Simulation summary

r²SCAN+rVV10 shifted to the HSE06 gap run on CsMnP (P4/nmm) finished: long-wavelength refractive index = 2.78, electronic dielectric constant = 7.72, refractive index n (λ = 589 nm) = 3.29, birefringence Δn at long wavelengths = 0.234, birefringence at 589 nm = 0.269, direct absorption edge (α = 1 μm⁻¹) = 1.60 eV
r2SCAN run on ZnNb6S8 (P-3) finished: absorptive part of the interband relative permittivity at 3 eV = 11, absorptive part of the interband relative permittivity at 5 eV = 10
PET-MAD-S 1.6 (machine-learned potential) run on Pb2Cd2S3Se (R-3m), +2.4% shear strain between [1-100] and [0001] finished: frequency of the lowest Γ-point optical mode (negative values denote imaginary frequencies) = 41.74 cm⁻¹
r²SCAN+rVV10 run on C₁₀H₁₁ClN₃O₄P (P1̄) finished: average atomic basin volume of carbon from Bader analysis = 9.9 Å^3, average atomic basin volume of hydrogen from Bader analysis = 5.8 Å^3, average atomic basin volume of phosphorus from Bader analysis = 3.0 Å^3, average atomic basin volume of oxygen from Bader analysis = 16.0 Å^3, average atomic basin volume of nitrogen from Bader analysis = 14.6 Å^3, average atomic basin volume of chlorine from Bader analysis = 31.2 Å^3
HSE06 + spin-orbit coupling run on Y₃NbO₇ (P1̄), n-type carriers finished: thermopower at 900 K for a doping level of 1e+18 cm⁻³ = -754 μV/K, thermopower at 900 K for a doping level of 1e+19 cm⁻³ = -556 μV/K, thermopower at 900 K for a doping level of 1e+20 cm⁻³ = -358 μV/K, thermopower at 900 K for a doping level of 1e+21 cm⁻³ = -168 μV/K
r2SCAN run on Nb₂Pd₉Te (P4/mmm) finished: stiffness coefficient c11 = 250 GPa, stiffness coefficient c12 = 143 GPa, stiffness coefficient c13 = 124 GPa, stiffness coefficient c33 = 209 GPa, stiffness coefficient c44 = 42.2 GPa, stiffness coefficient c66 = 94.9 GPa
PET-OMAD-S (machine-learned potential) run on Ca₂Ir₂In (P4/mbm) finished: arithmetic mean of the Voigt and Reuss shear moduli = 32.74 GPa, polycrystalline Young's modulus (Hill) = 87.62 GPa, C11 = 148.4 GPa, C12 = 99.71 GPa, C13 = 52.51 GPa, C33 = 123.7 GPa
r²SCAN+rVV10 run on C₁₃H₅ClO₉Ru₃ (P1̄) finished: NN H–C separation = 1.08 Å, NN C–O separation = 1.14 Å, distance between nearest carbon atoms = 1.38 Å, NN Ru–C separation = 1.84 Å, NN Ru–Cl separation = 2.45 Å
r2SCAN run on KNd₂CuS₄ (Cmcm) finished: √⟨u²⟩ per Cartesian component for K at 0 K = 0.066 Å, √⟨u²⟩ per Cartesian component for Nd at 0 K = 0.036 Å, √⟨u²⟩ per Cartesian component for Cu at 0 K = 0.053 Å, √⟨u²⟩ per Cartesian component for S at 0 K = 0.053 Å
r²SCAN + spin-orbit coupling run on FeNi₄Pt₃ (C2/m) finished: spin part of the magnetisation = 0.81 T
optB88-vdW run on V₂Fe (Cmcm), same cell size and shape as Ti₂Fe finished: mean density of states in a window of roughly ±0.2 eV centred on E_F = 1.200 states/eV per atom, electron spin polarization in an energy window around E_F = 38.65 %, maximum local spin moment = 1.056 Bohr magnetons
r2SCAN run on RbBiSiS4 (P21/c) finished: high-frequency dielectric constant ε_∞ (r2SCAN) = 5.56
HSE06 run on NbVN₂ (Pmm2), superlattice with a 2 + 2 repeat finished: calculated VBM–CBM gap = 0.0 eV
r2SCAN run on Y₃ZnAl₃ (C2/m) finished: plasma energy ħω_p = 2.32 eV, v_F,rms = 3.13 ×10⁵ m/s, product of resistivity and mean free path = 30.4 ×10⁻¹⁶ Ω m², minimum plasma energy ħω_p = 2.11 eV, maximum plasma frequency = 2.56 eV, best-axis ρλ = 25.7 ×10⁻¹⁶ Ω m²
HSE06 run on Li₄Sm₃TbTe₈ (R3̄m) (remark: 4f levels left out) finished: bandgap calculated with spin–orbit coupling (SOC) = 1.13 eV
r²SCAN+rVV10 run on Ta₂NbTe₆ (C2/m) finished: overall nucleus-to-nucleus thickness of the 2D sheet = 3.96 Å, layer-to-layer distance in the crystal = 6.99 Å, shortest interatomic distance between layers = 3.79 Å